DFT results

With HSE06 hybrid DFT, we obtain for Zn6S2Te3Se (#1) (at 1 GPa) a theoretical smallest valence-to-conduction band gap at the same k-point of 2.230 eV. Calculations on cubic MgZrF6 with HSE06 hybrid DFT yield a theoretical smallest valence-to-conduction band gap at the same k-point of 9.167 eV. Calculations on AuLiCuPSe4 (#82) (+1% strain applied along the [001] axis) with vdW-DF-cx yield a theoretical smallest valence-to-conduction band gap at the same k-point of 0.514 eV. With DD-RSH-CAM, we obtain for Sr2OS (R-3m) a theoretical smallest valence-to-conduction band gap at the same k-point of 4.749 eV.